DFT results

Formula & Symmetry & Method & Total magnetic moment per atom [μB per atom] \\
\hline
monoclinic VO(H$_2$PO$_2$)$_2$·H$_2$O & C2/c, #15 & r2SCAN+U+rVV10 & 0.1 \\
Sc8Co2Al & C2/m & r²SCAN & 0.0 \\